crystal & space group & functional & remark & result \\
\hline
CaMg2As2 & P-3m1 & r2SCAN+rVV10 & - & conventional cell volume (Z = 1) 115.3 Å³ \\
MgHg$_{2}$Zn$_{2}$Te$_{5}$ (magnesium mercury zinc telluride) & C2 & PBEsol & doubtful: it relaxed to a cell whose proportions differ from the given one's by over 8% & unit cell volume (20 atoms) 632.0 Å³ \\
NaCs$_{2}$AsO$_{3}$ & P2$_{1}$3 & r2SCAN+rVV10 & - & unit cell volume (Z = 4) 677.3 Å³ \\
Y$_{4}$Ni$_{3}$Si (yttrium nickel silicide) & Pmm2 & r2SCAN & - & unit cell volume 166.1 Å³; number of atoms in the cell 8 \\